PBEsol+DMFT at 600 K with a fixed double counting predicts that Ti3VFe4Sb4 (space group I-42m) has a relative DMFT spectral weight of the magnetic ions at the poorer gap edge (taken as 0 for no gap or a gap set by a wide band) of 0.00 % and an electronic heat capacity coefficient by DMFT of 95 mJ/(mol K²).
r2SCAN+rVV10 gives V2PtSe6 (space group C2/m, monoclinic) an energy above the ground-state hull of 89 meV atom⁻¹, a cohesive energy of 4.21 eV per atom, a DOS at EF of 0.21 per eV per atom, a Sommerfeld constant without mass enhancement of 4.32 mJ/(mol K²), a ρ_calc of 7.01 g cm⁻³ and a ΔEf with SOC of -0.623 eV per atom.